Q: What does r²SCAN give for AuLa₂LiO₂Se₂ [P4̄m2] (biaxial ε∥ = +1.6%, (001) plane)?
A: The strain normal to the (001) plane is -1.833 %.